DFT results

Q: What does r2SCAN give for the (0 1 1) Sn2Nb surface (Fddd) (top layer Sn, then Nb, Sn, Sn and Nb)?
A: The work function is 4.17 eV.

Task: estimate the r2SCAN result for the (10-10) Nb3Bi2S6 surface (P63/mcm) (top layer BiNbS2, then BiNbS2).
Answer: work function 4.30 eV

Task: estimate the r2SCAN result for the (1 0 0) BiAuPd2 surface (Fm-3m) (top layer half a layer of Pd, then AuBi).
Answer: work function 4.45 eV

Task: estimate the r2SCAN result for the (10-11) Ti8C5 surface (R-3m) (top layer half a layer of C, then 4 Ti).
Answer: work function 4.89 eV

Task: estimate the r2SCAN result for the (10-11) hexagonal nickel nitride surface (spin-restricted).
Answer: work function 4.47 eV

Q: What does r2SCAN give for the (101) surface of Ca3Lu2Ge5 (Pnma)?
A: The work function is 3.30 eV.

Q: What does r2SCAN give for the (0 0 1) PdCaSi surface (P21/c) (top layer Pd, then Ca)?
A: The work function is 3.42 eV.

Task: estimate the HSE06 result for the (0 1 0) CoLaC surface (P21/c) (9.3 Å thick).
Answer: work function 2.54 eV

Q: What does vdW-DF-cx give for the (1 0 0) RuCrTa6 surface (I4/mmm) (11.2 Å thick)?
A: The work function is 4.22 eV.

Task: estimate the r2SCAN result for the (010) surface of U2Mo3Si4 (P21/c) (ending in UMo over Si).
Answer: work function 3.09 eV

Task: estimate the PBEsol result for the (2 2 1) L21 AlCu2Sc surface.
Answer: work function 3.57 eV

Q: What does r2SCAN give for the (0 1 0) Zn6Cu5Pd surface (Cmmm) (11.4 Å thick)?
A: The work function is 4.54 eV.